Calculated properties

Ca2YCu4Ge4 (Immm) by r2SCAN meta-GGA -> real part of the dielectric function at 633 nm 2.2, imaginary permittivity ε″ at 633 nm 13
ZrTeSeS (P21/m), at 300 kelvin by r2SCAN+rVV10 -> frequency at 50% cumulative lattice thermal conductivity for 100 nm grains 53 cm-1, frequency at 90% cumulative lattice thermal conductivity for 100 nm grains 119 cm-1
Mn4Ti5Hf (P4/mmm) by r2SCAN meta-GGA -> size of the spin moment per hafnium atom with spin-orbit interaction included 0.15 μB, net spin moment μS from a spin-orbit calculation 3.20 μB per formula unit
CrGeON (P4/nmm) by r2SCAN+rVV10 -> electric field gradient Vzz at Cr 7.79 ×10²¹ V/m², Cr quadrupolar asymmetry parameter ηQ 0.00, magnitude of CQ(Cr) 28.2 MHz, max. NQR freq. (Cr) 14.1 MHz, electric field gradient Vzz at Ge -10.5 ×10²¹ V/m², Ge quadrupolar asymmetry parameter ηQ 0.00
indium monophosphide, defect pair of N replacing P and an In vacancy defect by HSE06 hybrid DFT (remark: N_P–v_In can rearrange into a lower defect) -> (-2/-3) level relative to the valence band maximum 0.89 eV, (-2/-3) level's depth below the conduction band minimum 0.46 eV
C18H22CuN4O6 (P-1) by r2SCAN+rVV10 -> enthalpy of formation -0.3 eV/atom
ordered Sn0.5Si0.5O2 (I-4), temperature: 300, mass of: Sn, mass: 72.6 by Boltzmann equation in the hybrid HSE06, with Sn's mass set to 72.6 -> average lattice thermal conductivity at 300 K from the Boltzmann transport equation (HSE06, mass of one element changed) 2.86 W/mK, lattice thermal conductivity along the most conductive direction at 300 K from the Boltzmann transport equation (HSE06, atomic mass of one element changed) 3.18 W/mK, phonon thermal conductivity κph in the lowest-κ direction at 300 K, from the Boltzmann equation with the HSE06 hybrid functional and a modified mass for one element 2.22 W/mK, κL,max/κL,min at 300 K (HSE06 phonon BTE, mass of one element altered) 1.43, mean lattice thermal conductivity κl at 300 K from HSE06 Boltzmann transport, with all elements monoisotopic and one assigned a different mass 2.87 W/mK, average phonon linewidth-to-frequency ratio at 300 K from the HSE06 Boltzmann transport equation with the mass of one element altered 4.23 %
ordered ZnTe0.25Se0.75 (P-43m) by HSE06 hybrid DFT -> calculated E_gap 2.1 eV